monoclinic Y₆Ge₃Se₂S [C2/m] | r²SCAN | energy above hull 27 meV/atom | cohesive energy 5.34 eV/atom | states at Fermi level 0.14 per eV per atom | unenhanced Sommerfeld coefficient 4.1 mJ/(mol K²) | density 5.29 g/cm³